Simulation summary

- Mg6SbZn in No. 38: r2SCAN average volume per atom 21.6 A^3/atom
- Rb2RuO2F4 in C2/m: r2SCAN shifted to the HSE06 gap n(0) 1.81, ε_inf 3.29, refractive index n (λ = 589 nm) 1.87, static electronic birefringence 0.596, optical anisotropy Δn (589 nm) 0.689, Abbe number Vd 18
- C8H26Al2N4 in No. 2, 4.5 GPa: LDA calculated band gap 3.57 eV
- single-layer ZrNCl in contact with As(01-12): r2SCAN+rVV10 work of separation without relaxation 0.272 J/m^2, monolayer–substrate separation 3.41 Å, WF of the contact 4.606 eV, vacuum level change (sheet-covered minus bare surface) 0.149 eV
- L12 Rh3Ta in No. 221: r2SCAN 5d orbital population per Ta atom (occupied states) 3.7, EF-referenced center of mass of the occupied Ta 5d partial DOS -3.35 eV, 4d orbital population per Rh atom (occupied states) 8.2, EF-referenced center of mass of the occupied Rh 4d partial DOS -3.08 eV
- BaTi4O9 in Pmmn, Mn on Ti's site, site 4e at 0.25 0.63 0.25, in the growth that favours it most: r2SCAN with HSE06 band edges (remark: further charges may be stable) formation energy at the VBM for charge state -1 3.10 eV, formation energy at the VBM for charge state -2 6.54 eV
- Al2MgO4 spinel: r2SCAN critical strain at the ideal tensile strength 24 %, ideal strength in ⟨100⟩ tension 25.6 GPa
- H2O12S3Th in No. 2: r2SCAN shifted to the HSE06 gap optical absorption edge at 1 μm⁻¹ (direct transitions only) 6.91 eV, calculated absorption threshold measured from the band-gap energy 0.01 eV, optical absorption edge at 10 μm⁻¹ (direct transitions only) 7.12 eV, optical absorption coefficient for vertical transitions at a wavelength of 589 nm 0.00 per μm, ideal PCE at 0.5 μm absorber thickness (direct transitions only) 0.0 %